Computed values

compound	symmetry	functional	unit cell volume [Å³]	number of atoms in the cell
W₃Mn₂Al	P3̄m1	r2SCAN	88.44	6